PW91 predicts that BaSn₂P₂ (space group I4/mmm) has a conventional cell volume (Z = 2) of 289.1 Å³ and a volume per atom of 28.91 Å³.
HISS predicts that Ba₂CrNbS₆ (space group Fm-3m) (remark: not the ground state) has a conventional cell volume of 886.3 Å³ and a number of atoms in the cell of 40.
r²SCAN gives altaite (PbTe) a conventional cell volume of 279.0 Å³ and a number of atoms in the cell of 8.
PBE predicts that OsTeSe (space group Pmn2₁) has a conventional cell volume (Z = 2) of 130.8 Å³.
LAK predicts that Ta₂GaC (space group R-3m) has a conventional cell volume (hexagonal axes, 12 atoms) of 177.8 Å³ and a volume per atom of 14.82 Å³.
PBEsol gives fluorite-type SrCl₂ a conventional cell volume of 330.9 Å³ and a number of atoms in the cell of 12.
r2SCAN+rVV10 gives Zn₂PCl (space group I-42d) a conventional cell volume (Z = 4) of 344.2 Å³.
r2SCAN+rVV10 predicts that 1T-HfSe₂ (space group P-3m1) has a conventional cell volume (3 atoms) of 75.66 Å³ and a volume per atom of 25.22 Å³.
r²SCAN gives Ba₃O₂(O₂) (space group C2/m) a conventional cell volume of 270.6 Å³ and a number of atoms in the cell of 14.
MACE-MPA-0+D3(BJ) (machine-learned potential) predicts that CdZnSiO₄ (space group I2₁2₁2₁) has a conventional cell volume (28 atoms) of 357.5 Å³.
PBE predicts that Sn3Si3Ge2 (space group P1) has a conventional cell volume of 192.4 Å³ and a number of formula units Z of 1.
r²SCAN gives BAlAs₂ (space group Pmn2₁) a conventional cell volume (Z = 2) of 143.8 Å³.
r²SCAN gives ScSe (space group P63/mmc) a conventional cell volume (Z = 4) of 163.1 Å³.
r²SCAN gives stannite-type Cu₂ZnSnSe₄ a conventional cell volume (Z = 2) of 369.4 Å³ and a volume per atom of 23.09 Å³.
r²SCAN gives La₄NiSb₄ (space group Immm) a conventional cell volume of 1139 Å³ and a number of formula units Z of 4.
PBEsol gives Hf₂Fe₂Cu (space group C2/c) a conventional cell volume (Z = 4) of 294.6 Å³.